Calculated properties

compound; space group; functional; result
C32H34N2O2S2; P-1; r2SCAN+rVV10; "electrons per atom (filled shells, C 2p) 2.8; band centre from the valence band top (filled shells, C 2p) -5.86 eV; electrons per atom (filled shells, H 1s) 0.7; band centre from the valence band top (filled shells, H 1s) -6.14 eV; electrons per atom (filled shells, O 2p) 4.6; band centre from the valence band top (filled shells, O 2p) -4.53 eV"
Ba2OTe; Cmcm, #63; r2SCAN+rVV10; "electrons per atom (filled shells, Te 5p) 5.3; band centre from the valence band top (filled shells, Te 5p) -1.21 eV"
Sr8As5P; I-4; r2SCAN+rVV10; "electrons per atom (filled shells, As 4s) 1.8; band centre from the Fermi level (filled shells, As 4s) -9.07 eV; electrons per atom (filled shells, As 4p) 4.8; band centre from the Fermi level (filled shells, As 4p) -0.91 eV; electrons per atom (filled shells, P 3p) 4.8; band centre from the Fermi level (filled shells, P 3p) -0.88 eV"
Ac2H2TeS; P-3m1; DFT (r2SCAN); "electrons per atom (filled shells, Ac 6d) 1.9; electrons per atom (filled shells, Ac 5f) 0.4; band centre from the valence band top (filled shells, Ac 5f) -1.77 eV; electrons per atom (filled shells, H 1s) 1.1; band centre from the valence band top (filled shells, H 1s) -1.79 eV; electrons per atom (filled shells, Te 5s) 1.6"
indium protactinium niobium oxide In2PaNbO8; Cmmm, #65; DFT (r2SCAN); "electrons per atom (filled shells, Pa 5f) 1.5; band centre from the valence band top (filled shells, Pa 5f) -1.86 eV; electrons per atom (filled shells, Nb 4d) 2.5; band centre from the valence band top (filled shells, Nb 4d) -3.50 eV; electrons per atom (filled shells, O 2p) 4.8; band centre from the valence band top (filled shells, O 2p) -2.19 eV"
La-Zn-Al compound La6ZnAl5; Cmmm, #65; DFT (r2SCAN); "electrons per atom (filled shells, La 5d) 2.3; band centre from the Fermi level (filled shells, La 5d) -1.73 eV; electrons per atom (filled shells, La 4f) 0.2; band centre from the Fermi level (filled shells, La 4f) -0.87 eV; electrons per atom (filled shells, Zn 3d) 10; band centre from the Fermi level (filled shells, Zn 3d) -7.09 eV"
barium magnesium niobium oxide Ba2MgNbO6; Fm-3m, #225; DFT (r2SCAN); "electrons per atom (filled shells, Ba 5p) 5.9; band centre from the Fermi level (filled shells, Ba 5p) -10.19 eV; electrons per atom (filled shells, Nb 4d) 2.6; band centre from the Fermi level (filled shells, Nb 4d) -3.13 eV; electrons per atom (filled shells, O 2p) 5.1; band centre from the Fermi level (filled shells, O 2p) -1.69 eV"
strontium palladium sulfide SrPd2S3; P41212, #92; DFT (r2SCAN); "electrons per atom (filled shells, Pd 4d) 8.9; band centre from the valence band top (filled shells, Pd 4d) -2.54 eV; electrons per atom (filled shells, S 3p) 4.8; band centre from the valence band top (filled shells, S 3p) -2.79 eV"
In3Te3I; Pnma, #62; r2SCAN+rVV10; "electrons per atom (filled shells, In 5s) 1.2; band centre from the valence band top (filled shells, In 5s) -5.30 eV; electrons per atom (filled shells, In 5p) 1.8; electrons per atom (filled shells, Te 5s) 1.7; band centre from the valence band top (filled shells, Te 5s) -10.55 eV; electrons per atom (filled shells, Te 5p) 4.2"
VNiRuGa; I-4m2; DFT (r2SCAN); "electrons per atom (filled shells, Ga 4s) 1.2; band centre from the Fermi level (filled shells, Ga 4s) -7.85 eV; electrons per atom (filled shells, Ga 4p) 2.5; band centre from the Fermi level (filled shells, Ga 4p) -3.96 eV"
potassium plutonium hafnium oxide K2PuHfO6; Fm-3m, #225; r2SCAN+U; "electrons per atom (filled shells, Hf 5d) 1.7; band centre from the valence band top (filled shells, Hf 5d) -3.53 eV; electrons per atom (filled shells, O 2p) 4.7; band centre from the valence band top (filled shells, O 2p) -2.59 eV"
Ni-Pd-Pt compound NiPdPt2; R-3m, #166; DFT (r2SCAN); "electrons per atom (filled shells, Ni 3d) 8.6; band centre from the Fermi level (filled shells, Ni 3d) -2.32 eV; electrons per atom (filled shells, Pd 4d) 9.3; band centre from the Fermi level (filled shells, Pd 4d) -2.48 eV; electrons per atom (filled shells, Pt 5d) 9.0; band centre from the Fermi level (filled shells, Pt 5d) -3.52 eV"
Sb2O3; P212121; DFT (r2SCAN); "electrons per atom (filled shells, Sb 5s) 1.5; band centre from the valence band top (filled shells, Sb 5s) -5.87 eV; electrons per atom (filled shells, Sb 5p) 1.6; band centre from the valence band top (filled shells, Sb 5p) -3.30 eV; electrons per atom (filled shells, O 2p) 5.0; band centre from the valence band top (filled shells, O 2p) -2.94 eV"
C26H30Co2N16O6; P-1, #2; r2SCAN+rVV10; "electrons per atom (filled shells, N 2p) 3.1; band centre from the valence band top (filled shells, N 2p) -5.69 eV; electrons per atom (filled shells, H 1s) 0.6; band centre from the valence band top (filled shells, H 1s) -6.85 eV"
La6Ge2AsS3; C2/m; r2SCAN+rVV10; "electrons per atom (filled shells, La 5d) 1.9; electrons per atom (filled shells, La 4f) 0.2; band centre from the Fermi level (filled shells, La 4f) -1.95 eV; electrons per atom (filled shells, Ge 4s) 1.3; band centre from the Fermi level (filled shells, Ge 4s) -7.43 eV; electrons per atom (filled shells, Ge 4p) 3.0"
titanium rhodium germanide TiRhGe; Ima2, #46; DFT (r2SCAN); "electrons per atom (filled shells, Ti 3d) 2.9; band centre from the Fermi level (filled shells, Ti 3d) -2.19 eV; electrons per atom (filled shells, Rh 4d) 8.3; band centre from the Fermi level (filled shells, Rh 4d) -3.25 eV; electrons per atom (filled shells, Ge 4s) 1.4; band centre from the Fermi level (filled shells, Ge 4s) -9.80 eV"
IrF5 (iridium pentafluoride); C2/c, #15; r2SCAN+rVV10; "electrons per atom (filled shells, Ir 5d) 6.1; band centre from the valence band top (filled shells, Ir 5d) -4.53 eV; electrons per atom (filled shells, F 2p) 5.4; band centre from the valence band top (filled shells, F 2p) -4.18 eV"
MnNiCuZn; F-43m; DFT (r2SCAN); "electrons per atom (filled shells, Zn 3d) 10; band centre from the Fermi level (filled shells, Zn 3d) -7.44 eV"
Eu2MgSi2O7; P-421m; DFT (r2SCAN); "electrons per atom (filled shells, Eu 5d) 0.8; band centre from the valence band top (filled shells, Eu 5d) -6.81 eV; electrons per atom (filled shells, Eu 4f) 7.0; band centre from the valence band top (filled shells, Eu 4f) -0.08 eV; electrons per atom (filled shells, Si 3p) 0.8; band centre from the valence band top (filled shells, Si 3p) -8.20 eV"
Mg-Zr-Rh compound Mg3ZrRh4; P4/mmm, #123; DFT (r2SCAN); "electrons per atom (filled shells, Zr 4d) 3.0; band centre from the Fermi level (filled shells, Zr 4d) -2.78 eV; electrons per atom (filled shells, Rh 4d) 8.7; band centre from the Fermi level (filled shells, Rh 4d) -2.17 eV"
La-Zn-In compound La4ZnIn2; R-3m, #166; DFT (r2SCAN); "electrons per atom (filled shells, La 5d) 2.2; band centre from the Fermi level (filled shells, La 5d) -1.37 eV; electrons per atom (filled shells, La 4f) 0.1; band centre from the Fermi level (filled shells, La 4f) -0.83 eV; electrons per atom (filled shells, Zn 3d) 10; band centre from the Fermi level (filled shells, Zn 3d) -7.24 eV"
Mg-Cu compound MgCu3; I4/mmm, #139; DFT (r2SCAN); "electrons per atom (filled shells, Cu 3d) 9.8; band centre from the Fermi level (filled shells, Cu 3d) -3.13 eV"
Rb2NpW3O12; R-3m; r2SCAN+U; "electrons per atom (filled shells, W 5d) 2.9; band centre from the valence band top (filled shells, W 5d) -5.58 eV; electrons per atom (filled shells, O 2p) 4.8; band centre from the valence band top (filled shells, O 2p) -3.69 eV"
Ce2Ge3O9; P-1, #2; r2SCAN+U; "electrons per atom (filled shells, Ge 4p) 0.9; band centre from the valence band top (filled shells, Ge 4p) -6.91 eV; electrons per atom (filled shells, O 2p) 4.9; band centre from the valence band top (filled shells, O 2p) -4.97 eV"
AgInSe2O6; Pnma, #62; DFT (r2SCAN); "electrons per atom (filled shells, Ag 4d) 10; band centre from the valence band top (filled shells, Ag 4d) -0.83 eV; electrons per atom (filled shells, In 5s) 0.5; band centre from the valence band top (filled shells, In 5s) -6.07 eV; electrons per atom (filled shells, In 5p) 0.8; band centre from the valence band top (filled shells, In 5p) -4.51 eV"
barium strontium arsenide BaSrAs3; Cmmm, #65; r2SCAN+rVV10; "electrons per atom (filled shells, Ba 5p) 6.0; band centre from the Fermi level (filled shells, Ba 5p) -14.00 eV; electrons per atom (filled shells, As 4s) 1.8; band centre from the Fermi level (filled shells, As 4s) -10.87 eV; electrons per atom (filled shells, As 4p) 4.0; band centre from the Fermi level (filled shells, As 4p) -3.00 eV"
rubidium strontium plutonium bromide Rb2SrPuBr6; P21/c, #14; r2SCAN+U; "electrons per atom (filled shells, Br 4p) 5.6; band centre from the valence band top (filled shells, Br 4p) -5.01 eV"
AuSb2S2; P21/m, #11; r2SCAN+rVV10; "electrons per atom (filled shells, Au 5d) 9.7; band centre from the Fermi level (filled shells, Au 5d) -4.33 eV; electrons per atom (filled shells, Sb 5s) 1.8; band centre from the Fermi level (filled shells, Sb 5s) -8.95 eV; electrons per atom (filled shells, Sb 5p) 2.7; electrons per atom (filled shells, S 3p) 4.6"
As2Se3 (arsenic triselenide); C2/m, #12; r2SCAN+rVV10; "electrons per atom (filled shells, As 4s) 1.9; band centre from the valence band top (filled shells, As 4s) -10.33 eV; electrons per atom (filled shells, As 4p) 2.8; electrons per atom (filled shells, Se 4p) 4.3; band centre from the valence band top (filled shells, Se 4p) -2.87 eV"
Zn-In-Sn compound Zn2In2Sn; P4/mbm, #127; DFT (r2SCAN); "electrons per atom (filled shells, Zn 3d) 10; band centre from the Fermi level (filled shells, Zn 3d) -7.73 eV; electrons per atom (filled shells, In 5s) 1.6; band centre from the Fermi level (filled shells, In 5s) -4.65 eV; electrons per atom (filled shells, In 5p) 2.1; band centre from the Fermi level (filled shells, In 5p) -3.74 eV"
Cu-Au-Ga compound Cu3Au3Ga2; R32, #155; DFT (r2SCAN); "electrons per atom (filled shells, Cu 3d) 9.8; band centre from the Fermi level (filled shells, Cu 3d) -2.72 eV; electrons per atom (filled shells, Au 5d) 9.6; band centre from the Fermi level (filled shells, Au 5d) -5.06 eV; electrons per atom (filled shells, Ga 4s) 1.4; band centre from the Fermi level (filled shells, Ga 4s) -6.66 eV"
CrYOTe2; C2/m, #12; DFT (r2SCAN); "electrons per atom (filled shells, Y 4d) 1.5; band centre from the Fermi level (filled shells, Y 4d) -4.47 eV; electrons per atom (filled shells, Cr 3d) 4.7; band centre from the Fermi level (filled shells, Cr 3d) -2.46 eV; electrons per atom (filled shells, O 2p) 4.9; band centre from the Fermi level (filled shells, O 2p) -5.15 eV"